DFT (r2SCAN) run on Cu2AgTl2F7 in I4/mmm finished: E above hull = 43 meV/atom, cohesive energy = 3.49 eV per atom, DOS at the Fermi level = 0.14 per eV per atom, unenhanced Sommerfeld coefficient γ = 4.1 mJ/(mol K²), crystal density = 7.25 g cm⁻³, E_form (SOC) = -1.711 eV per atom
DFT (r2SCAN) run on Fe8ZrY3 in R3m finished: E above hull = 44 meV/atom, cohesive energy = 4.63 eV per atom, DOS at the Fermi level = 0.61 per eV per atom, unenhanced Sommerfeld coefficient γ = 17.3 mJ/(mol K²), crystal density = 6.89 g cm⁻³
DFT (r2SCAN) run on Ir4RhLa2B4 in Fmmm finished: E above hull = 18 meV/atom, cohesive energy = 6.84 eV per atom, DOS at the Fermi level = 0.28 per eV per atom, unenhanced Sommerfeld coefficient γ = 7.4 mJ/(mol K²), crystal density = 12.45 g cm⁻³, E_form (SOC) = -0.780 eV per atom
DFT (r2SCAN) run on Sn3ZnLa3 in C2/m finished: E above hull = 48 meV/atom, cohesive energy = 4.10 eV per atom, DOS at the Fermi level = 0.61 per eV per atom, unenhanced Sommerfeld coefficient γ = 10.08 mJ/(mol K²), crystal density = 6.78 g cm⁻³, E_form (SOC) = -0.811 eV per atom
DFT (r2SCAN) run on MoNb15 in Cmmm finished: E above hull = 6 meV/atom, cohesive energy = 6.39 eV per atom, DOS at the Fermi level = 1.30 per eV per atom, unenhanced Sommerfeld coefficient γ = 49.0 mJ/(mol K²), crystal density = 8.66 g cm⁻³
DFT (r2SCAN) run on AuV2TiN in P4/mmm finished: E above hull = 0.0 meV/atom, cohesive energy = 5.37 eV per atom, DOS at the Fermi level = 0.37 per eV per atom, unenhanced Sommerfeld coefficient γ = 4.35 mJ/(mol K²), crystal density = 9.10 g cm⁻³, E_form (SOC) = -0.942 eV per atom
DFT (r2SCAN) run on ZnPdSc in P-62m finished: E above hull = 30 meV/atom, cohesive energy = 3.91 eV per atom, DOS at the Fermi level = 0.77 per eV per atom, unenhanced Sommerfeld coefficient γ = 5.43 mJ/(mol K²), crystal density = 7.01 g cm⁻³
DFT (r2SCAN) run on BeRh3Ce2 in R-3m finished: E above hull = 0.0 meV/atom, cohesive energy = 5.44 eV per atom, DOS at the Fermi level = 0.76 per eV per atom, unenhanced Sommerfeld coefficient γ = 10.74 mJ/(mol K²), crystal density = 9.79 g cm⁻³